Calculations on LiSrTa2O6(OH) in Ama2 with r²SCAN (remark: has imaginary modes) yield an optical permittivity ε_opt of 4.04, a real part of the refractive index of 2.01, an optical anisotropy Δn of 0.147, a below-gap reflectance of 0.113, an electronic dipole polarizability of 17.3 Å³ per formula unit and a max. polar LO freq. of 3684 cm-1.
Calculations on the (001) surface of FeCo2Al3 in P4/mmm (ending in Fe over Al and, on the other side, ending in Al over Co, Al and Co) with r²SCAN yield a mean surface excess energy per unit area of 2.61 J m-2 and a mean direction-averaged surface stress (tensile positive) of 2.1 N/m.
With r²SCAN, we obtain for the barium fluoride BaF₃ in Pmmn a formation energy of -3.14 eV atom⁻¹.
With PET-OMat-S (machine-learned potential), we obtain for LiBC₄As₄ in P4̄3m (remark: without LO-TO splitting) a highest Γ-point phonon frequency of 1272 cm-1.
With PET-OMAD-S (machine-learned potential), we obtain for Hf₂Zr₂C₂SeS in P3m1 ((2,2) superlattice) a formation energy of -1.39 eV atom⁻¹.
With r²SCAN, we obtain for Cs₂RuClBr₅ in I4mm a theoretical bandgap energy of 0.23 eV.
Calculations on Ir2B3 in P63/mmc with r²SCAN yield an unscreened Drude plasma frequency ħω_p of 4.69 eV, a lowest unscreened intraband plasma energy over electric-field directions of 2.13 eV, a Q_LSP (−ε′/ε″) at 633 nm of 0.02, a solar absorptance α_s (opaque) of 42 % and a hyperbolic bandwidth of 0.00 eV.
With r²SCAN, we obtain for the cobalt aluminum germanide Co₄Al₃Ge in Im3̄m a maximum local moment m_max of 0.76 μB, a μ_0M of 0.00 T, a modulus of the electron spin polarization P(E_F) of 0.00 % and a min(E_non-FM) − E_FM of -11 meV per magnetic atom.
With HSE06 with independent particles, at long wavelengths, we obtain for YCu3Te3 in R-3 a static-limit birefringence Δn(0) at the HSE06 independent-particle level of 0.117 and a zero-frequency refractive index n(0) from HSE06 bands in the IPA of 3.13.
Calculations on the Au-Li compound AuLi₄ in I4/m with r²SCAN+SOC yield a density of states N(E) averaged over approximately E_F ± 0.2 eV of 0.320 states/eV per atom.
With r²SCAN, we obtain for Mn3P4 in C2/m a nearest-neighbour bond length d(Mn–P) of 2.31 Å.
With r²SCAN, we obtain for the rubidium lithium tantalum oxide RbLi₆TaO₆ in R3̄m a cohesive energy with SOC of 4.86 eV atom⁻¹.
With r²SCAN, we obtain for the La-Pd-Ag compound La₃Pd₆Ag₂ in Im3̄m an orbital-resolved DOS at E_F for La 5d (eV⁻¹ per La atom) of 0.28, an orbital-resolved DOS at E_F for La 4f (eV⁻¹ per La atom) of 0.027, an orbital-resolved DOS at E_F for Pd 4d (eV⁻¹ per Pd atom) of 0.050 and an orbital-resolved DOS at E_F for Ag 4d (eV⁻¹ per Ag atom) of 0.024.
Calculations on NaNd(SO₄)₂ in P1̄ with HSE (remark: 4f levels left out) yield a theoretical minimum direct energy gap of 7.64 eV.
Calculations on the complex formed by B substituting for Al and Hf substituting for Al in aluminum nitride AlN with r²SCAN yield a lowest total energy found for defects 4.37 Å apart minus that of the nearest pair in the +1 charge state of 0.14 eV.
With r²SCAN, we obtain for the samarium scandium germanide SmScGe in I4/mmm an interband contribution to ε_2 at 0.5 eV of 20, an interband contribution to ε_2 at 0.75 eV of 16, an interband contribution to ε_2 at 1 eV of 15, an interband contribution to ε_2 at 1.25 eV of 15, an interband contribution to ε_2 at 1.5 eV of 17 and an interband contribution to ε_2 at 2 eV of 20.
With HSE, we obtain for Cs2Se in Pnma a theoretical bandgap energy of 2.76 eV.
Calculations on the zirconium cobalt germanide ZrCo₂Ge₃ in I4/mmm (-3% equibiaxial strain in (001)) with OFR2 yield a density of states N(E) averaged over approximately E_F ± 0.4 eV of 0.643 states/eV per atom.
With r²SCAN+rVV10, we obtain for tetragonal WSi₂(001) grown on cubic VFeSb(110) a minimum distance across the interface d_min of 2.21 Å and an interface dipole barrier of 0.70 eV.
Calculations on the O self-interstitial in ZrSi₂O₆ in C2/c with HSE yield a charge-state transition level (+1/0) referenced to the VBM of 1.55 eV, a charge-state transition level (+1/0) under the CBM of 5.23 eV, a charge-state transition level (0/-1) referenced to the VBM of 3.50 eV, a charge-state transition level (0/-1) under the CBM of 3.28 eV, a charge-state transition level (-1/-2) referenced to the VBM of 3.67 eV and a charge-state transition level (-1/-2) under the CBM of 3.12 eV.
Calculations on Mg₂(PO₄)Cl in Pna2₁ with r²SCAN (remark: signs depend on the cell's orientation) yield a piezoelectric charge constant (d15) of -5.6 pC/N, a piezoelectric charge constant (d24) of -12.3 pC/N, a piezoelectric charge constant (d31) of -3.6 pC/N, a piezoelectric charge constant (d32) of -4.3 pC/N and a piezoelectric charge constant (d33) of 3.8 pC/N.
With HSE06+BSE, we obtain for chalcopyrite MgSiN₂ (+3% biaxial strain parallel to (001), zero out-of-plane strain) a 589 nm refractive index with excitonic contributions included of 2.189.
Calculations on Ca₄YbO(BO₃)₃ in Cm with r²SCAN yield an occupation n_2p per O atom of 5.1 and an O 2p-band center vs. VBM (occupied states) of -2.67 eV.
With r²SCAN, we obtain for CuGe₂As₃ in Imm2 an elastic stiffness constant C11 of 129 GPa, an elastic stiffness constant C12 of 29.1 GPa, an elastic stiffness constant C13 of 55.3 GPa, an elastic stiffness constant C22 of 140 GPa, an elastic stiffness constant C23 of 49.8 GPa and an elastic stiffness constant C33 of 110 GPa.